* Sc6IrTe2 (P-62m): r2SCAN net magnetic moment 0.82 μB per formula unit
* tetragonal Be2GeSiP4 (I-4): r2SCAN net magnetic moment 0.00 μB per formula unit
* orthorhombic MnPtTe2 (Pmma): HSE06 (remark: another spin order may be lower) net magnetic moment 3.81 μB per formula unit
* tetragonal LiFe3Ni12 (P4/mmm): r2SCAN net magnetic moment 17.16 μB per formula unit
* TaNb2Fe (I4/mmm): r2SCAN net magnetic moment 0.00 μB per formula unit
* orthorhombic Bi2Co2O5 (Pccn): r²SCAN+U+rVV10 net magnetic moment 0.00 μB per formula unit
* monoclinic ScVO4 (scandium orthovanadate) (P2/c): r2SCAN net magnetic moment 0.00 μB per formula unit
* monoclinic BaCaFeN2 (C2/m): PBEsol+SOC (remark: not the ground state) net magnetic moment 1.99 μB per formula unit